Computed values

Calculations on cubic ordered PbTe₀.₇₅Se₀.₂₅ (space group Pm3̄m) with GFN1-xTB (tight binding) yield a unit cell volume (8 atoms) of 233.5 Å³ and a volume per atom of 29.19 Å³.

With r2SCAN, we obtain for tetragonal SmIrSi₃ (samarium iridium silicide) (space group I4mm) a unit cell volume of 174.0 Å³ and a number of atoms in the cell of 10.

Calculations on rhombohedral MnZn₂As₂ (manganese zinc arsenide) (space group R3̄m) with r2SCAN yield a unit cell volume (hexagonal axes, 30 atoms) of 559.5 Å³.

Calculations on TiTa7 (space group P4/mmm) with MACE-MPA-0 (machine-learned potential) yield a unit cell volume (8 atoms) of 144.7 Å³ and a volume per atom of 18.09 Å³.

Calculations on monoclinic CaNi₉Si₃ (calcium nickel silicide) (space group C2/m) with r2SCAN yield a unit cell volume (Z = 2) of 306.0 Å³.

With r²SCAN+rVV10, we obtain for monoclinic Cd₃AsI₃ (space group Pm) a unit cell volume (Z = 1) of 256.4 Å³ and a volume per atom of 36.63 Å³.

With r2SCAN, we obtain for ThGe (space group P63/mmc) a unit cell volume of 137.6 Å³ and a number of atoms in the cell of 4.

With r²SCAN+D3(BJ), we obtain for hexagonal GeTiO₄ (space group P6₃mc) a unit cell volume (12 atoms) of 269.5 Å³ and a volume per atom of 22.46 Å³.

With SevenNet-l3i5+D3(BJ) (machine-learned potential), we obtain for trigonal Sc₃GaN₄ (scandium gallium nitride) (space group P3̄m1) a unit cell volume of 203.0 Å³ and a number of formula units Z of 2.

With r²SCAN+rVV10, we obtain for orthorhombic C₆H₁₂Cl₄Hg₂N₄ (space group Fddd) a unit cell volume of 2495 Å³, a number of formula units Z of 8 and a volume per atom of 11.14 Å³.

Calculations on columbite-type zinc metavanadate with r²SCAN+U yield a unit cell volume of 361.1 Å³ and a number of atoms in the cell of 36.

Calculations on orthorhombic SiBCP (space group Pmn2₁) with r²SCAN+rVV10 yield a unit cell volume (Z = 4) of 176.6 Å³.

With PBEsol, we obtain for tetragonal HfCoNiSi₂ (hafnium cobalt nickel silicide) (space group I4̄m2) a unit cell volume (10 atoms) of 131.0 Å³.

Calculations on monoclinic Sr₃ZrSe₅ (strontium zirconium selenide) (space group C2/m) with r2SCAN yield a unit cell volume of 4609 Å³ and a number of formula units Z of 16.

Calculations on tetragonal LuCo₂Ge₂ (lutetium cobalt germanide) (space group I4/mmm) with r2SCAN yield a unit cell volume (10 atoms) of 150.2 Å³.

Calculations on tetragonal PbCdS₂ (lead cadmium sulfide) (space group I4/mcm) with r²SCAN+rVV10 yield a unit cell volume (16 atoms) of 357.0 Å³ and a volume per atom of 22.31 Å³.